{"compound": "Cs₂Hg₂NiBr₈", "space_group": "P-1, No. 2", "method": "r2SCAN+U+rVV10", "crystallographic density D_x [g/cm^3]": 5.24}